Calculated properties

CoF3 (C2/c) was studied in r2SCAN+U, where its maximum altermagnetic spin splitting equals 0.26 eV, its average altermagnetic spin splitting equals 0.056 eV and its stabilization energy of the best altermagnetic state over the best non-altermagnetic state equals 29.1 meV per magnetic atom. Cs2Pd3Te4 (Fmmm) was studied in r²SCAN, where its volumetric mass density equals 5.85 g/cm^3 and its cohesive energy Ec equals 3.30 eV per atom. Within r²SCAN, Mn2Cu2AsP (C222) is found to have a magnetization M of 0.00 μ_B/atom. Ta3Ru2Ga (P4/mmm) was studied in r²SCAN, where its lowest optical-branch frequency at the BZ center (negative for an imaginary mode) equals 65.03 cm-1.